DFT results

Q: What does PBEsol+DMFT give for cubic Mo₃Zn (Pm3̄n)?
A: The Sommerfeld coefficient γ is 7.716 mJ/(mol K²).

Q: What does PBEsol+DMFT give for tetragonal CdNi₅P (P4/mmm)?
A: The Sommerfeld coefficient γ is 12.894 mJ/(mol K²).

Q: What does r2SCAN+rVV10 give for trigonal Ba₂Se₃Y (P3̄m1)?
A: The E_hull is 29 meV per atom, the cohesive energy of the solid is 5.06 eV/atom, the DOS at E_F is 0.27 per eV per atom, the γ_band is 3.90 mJ/(mol K²) and the crystallographic density D_x is 5.39 g/cc.

Task: estimate the r2SCAN+DMFT at 600 K with a fixed double counting result for hexagonal GeTi₂ (P6̄2m).
Answer: share of the density of states projected onto magnetic ions at the poorer gap edge in dynamical mean-field theory (0 if there is no gap or a wide band sets it) 0.00 % and electronic heat capacity coefficient by DMFT 4.47 mJ/(mol K²)

Task: estimate the r2SCAN+U result for orthorhombic FeO₇SbY₂ (Imma).
Answer: heat capacity at constant volume (50 K) 28 J/(mol K), heat capacity at constant volume (100 K) 85 J/(mol K), heat capacity at constant volume (200 K) 168 J/(mol K), heat capacity at constant volume (298 K) 211 J/(mol K), heat capacity at constant volume (600 K) 255 J/(mol K) and heat capacity at constant volume (1000 K) 267 J/(mol K)

Task: estimate the r2SCAN meta-GGA result for rhombohedral BiIn₁₂Sn₆ (R3̄m).
Answer: cohesive energy of the solid 2.59 eV/atom, DOS at E_F 0.42 per eV per atom, γ_band 19.0 mJ/(mol K²), crystallographic density D_x 6.92 g/cc and formation energy with SOC 0.074 eV/atom

Q: What does r2SCAN meta-GGA give for orthorhombic Mg₂NiY (Cmcm)?
A: The E_hull is 8 meV per atom, the cohesive energy of the solid is 3.26 eV/atom, the DOS at E_F is 0.58 per eV per atom, the γ_band is 5.48 mJ/(mol K²) and the crystallographic density D_x is 3.94 g/cc.

Task: estimate the r2SCAN, quasi-harmonic to first order, at constant pressure, with the electrons' part, if any result for orthorhombic Cu₂Y (Imma).
Answer: C_P (r²SCAN, T = 300 K) 75.3 J/(mol K)

Task: estimate the PET-OMAD-S (machine-learned potential) result for GaAl4P5 (I-4m2).
Answer: frequency of the lowest Γ-point optical mode (negative values denote imaginary frequencies) 83.89 cm-1, average linear thermal expansion coefficient at 300 K 2.493 ×10⁻⁶ K⁻¹, heat-capacity-weighted average of the mode Grüneisen parameters at 300 K 0.359, C_p(300 K) 209.8 J/(mol K) and S at 298.15 K 234.4 J/(mol K)

Task: estimate the PBEsol+DMFT result for monoclinic Co₂Ni₃Pd (P2/m).
Answer: Sommerfeld coefficient γ 152.70 mJ/(mol K²)

Q: What does r2SCAN meta-GGA give for rhombohedral Ba₅LiNb₄O₁₅ (R3̄m)?
A: The E_hull is 2 meV per atom, the cohesive energy of the solid is 6.34 eV/atom, the DOS at E_F is 0.11 per eV per atom, the γ_band is 6.5 mJ/(mol K²) and the crystallographic density D_x is 6.23 g/cc.

Task: estimate the r2SCAN meta-GGA result for tetragonal AuCuTi₂ (P4mm).
Answer: E_hull 6 meV per atom, cohesive energy of the solid 4.49 eV/atom, DOS at E_F 0.52 per eV per atom, γ_band 4.84 mJ/(mol K²), crystallographic density D_x 9.56 g/cc and formation energy with SOC -0.336 eV/atom

Task: estimate the r2SCAN+rVV10 result for orthorhombic Bi₄Sc₃Zr (Cmmm).
Answer: E_hull 43 meV per atom, cohesive energy of the solid 4.33 eV/atom, DOS at E_F 0.36 per eV per atom, γ_band 6.80 mJ/(mol K²), crystallographic density D_x 8.28 g/cc and formation energy with SOC -0.709 eV/atom

Task: estimate the r2SCAN+rVV10 result for monoclinic Nb₅RhTe₁₂ (C2/m).
Answer: E_hull 59 meV per atom, cohesive energy of the solid 4.35 eV/atom, DOS at E_F 0.44 per eV per atom, γ_band 18.5 mJ/(mol K²), crystallographic density D_x 7.11 g/cc and formation energy with SOC -0.476 eV/atom

Task: estimate the r2SCAN+rVV10 result for amorphous Al₀.₆B₀.₄O₁.₅ (remark: a learned potential made the glass).
Answer: S_vib(300 K) 1.52 k_B per atom and ZPE 107 meV per atom

Task: estimate the PBEsol+DMFT result for V6NiP (Pm-3).
Answer: Sommerfeld coefficient γ 53.032 mJ/(mol K²)